First-principles data

At the DFT-r2SCAN level, Ba2Sr7Ca3 (P2/m) shows a spin polarisation at Fermi level of 13 %. According to r2SCAN+rVV10, Y₄TeSe₃ (P6₃/mmc) has an interband ε2 (3 eV) of 2.6 and an interband ε2 (5 eV) of 7.0. At the DFT-HSE06 level, BaBe₂CoF₈ (C2/m) shows a sizes of the largest moments within atomic spheres (Co) of 2.64 μB. According to DFT-r2SCAN, Y4Ir2Zn (R-3m) has a shear modulus of 29.6 GPa, a Young's modulus of 80.3 GPa, a Poisson ratio of 0.36, a density of 8.30 g/cm³, a hydrostatic bulk modulus of 94.1 GPa and a universal anisotropy index of 0.75.